DFT results

We ran r2SCAN+rVV10 on ordered LiBaSb$_{0.5}$P$_{0.5}$ (#187) and found that its unit cell volume (6 atoms) is 170.8 Å³.
When potassium hyperoxide (#71) is calculated with r2SCAN meta-GGA, the unit cell volume (6 atoms) is 100.8 Å³ and the volume per atom is 16.80 Å³.